{"compound": "MoP2", "space_group": "No. 205", "method": "PBEsol", "magnetic moment [μB per atom]": 0.63}
{"compound": "C14H28N2O6", "space_group": "No. 2", "method": "r2SCAN+rVV10", "energy above the convex hull [meV/atom]": 130, "cohesive energy of the solid [eV/atom]": 4.38, "ρ_calc [g/cm^3]": 1.37}
{"compound": "SnBa2O2Se2", "space_group": "No. 139", "system": "absolute temperature 300 K", "method": "r²SCAN", "size of cubic forces relative to harmonic forces in per cent for classical thermal motion": 19, "four-phonon scattering as a percentage of all scattering of heat-carrying phonons": 9, "percentage of κ_lat carried by phonon coherences": 6}
{"compound": "Ag2BiSbTe4", "space_group": "P2/m", "method": "r2SCAN+rVV10", "shear modulus of elasticity [GPa]": 20.9, "Young's modulus [GPa]": 55.8, "Poisson's ratio σ": 0.33, "ρ_calc [g/cm^3]": 7.71, "bulk modulus [GPa]": 55.8, "universal anisotropy factor AU": 0.59}
{"compound": "C16H34N6O4S2", "space_group": "No. 2", "method": "r2SCAN+rVV10", "CBM effective mass [m0]": 2.30}
{"compound": "IrRh3", "space_group": "No. 194", "method": "r²SCAN", "formation enthalpy [eV/atom]": 0.04}
{"compound": "PdCuRbS5", "space_group": "No. 11", "method": "HSE06", "computed min. direct gap [eV]": 2.05, "computed Eg (with SOC) [eV]": 2.01}
{"compound": "CaB4S7", "space_group": "No. 31", "system": "substitutional F on the S site, Wyck. 4b, frac. coords. 0.12 0.33 0.47", "method": "r2SCAN with HSE06 band edges", "zero-phonon line for hole capture in charge state 0 [eV]": 2.79, "relaxation energy for hole capture in charge state 0 [eV]": 1.13, "average vibrational quantum for hole capture by a center of charge 0 [meV]": 43, "classical NMP hole-capture barrier (initial charge state 0) [eV]": 0.62, "Eem (radiative h⁺ capture, initial charge 0) [eV]": 1.67, "emission FWHM at 300 K for hole capture in charge state 0 [eV]": 0.63}